[PBE+U] lithium strontium vanadate (space group Cmcm): cell volume (Z = 4) = 413.3 Å³